DFT results

| crystal | symmetry | functional | remark | result |
|---|---|---|---|---|
| rhombohedral AsCdGaS | R3m | r²SCAN with spin–orbit coupling | The undoped crystal's own electrons and holes change the coefficient by 10 μV/K or more up to 10¹⁸ per cm³ at 900 K, and the second set's often at heavier doping and lower temperature too. Those values hang on the gap, and on giving electrons and holes the same relaxation time. r2SCAN usually makes a gap too narrow. HSE06 gives these bands a gap of 1.30 eV | intrinsic Seebeck coefficient along the a axis at 600 K -477 μV/K; intrinsic Seebeck coefficient along the a axis at 900 K -326 μV/K; Seebeck coefficient along c at zero doping and T = 600 K -748 μV/K; Seebeck coefficient along c at zero doping and T = 900 K -514 μV/K |
| orthorhombic AsLaTe | Pnma | HSE06 with spin–orbit coupling | - | intrinsic Seebeck coefficient along the a axis at 600 K 46 μV/K; intrinsic Seebeck coefficient along the a axis at 900 K 56 μV/K; thermoelectric power of the undoped crystal parallel to the b axis at 300 K -136 μV/K; thermoelectric power of the undoped crystal parallel to the b axis at 600 K -56 μV/K; thermoelectric power of the undoped crystal parallel to the b axis at 900 K -36 μV/K |
| orthorhombic B4MoY | Pbam | HSE06 with spin–orbit coupling | - | intrinsic Seebeck coefficient along the a axis at 300 K -296 μV/K; intrinsic Seebeck coefficient along the a axis at 600 K -241 μV/K; intrinsic Seebeck coefficient along the a axis at 900 K -195 μV/K; thermoelectric power of the undoped crystal parallel to the b axis at 300 K -666 μV/K; thermoelectric power of the undoped crystal parallel to the b axis at 600 K -441 μV/K; thermoelectric power of the undoped crystal parallel to the b axis at 900 K -322 μV/K |
| CdGeAsP | Cc | HSE06 with spin–orbit coupling | - | Seebeck coefficient S of the undoped material at 600 K -565 μV/K; Seebeck coefficient S of the undoped material at 900 K -385 μV/K |